First-principles data

1. Al3 As3 In3 P2 Sb1 in P31m: r2SCAN cell volume V (Z = 1) 307.6 Å³
2. I3 Na1 Zn1 in C2/m: r2SCAN+rVV10 cell volume V (20 atoms) 702.6 Å³
3. Au1 P1 S4 in I-4: PBE cell volume V (Z = 2) 287.9 Å³
4. As1 Ca1 Li1 in P-62m: PBE cell volume V (Z = 3) 189.7 Å³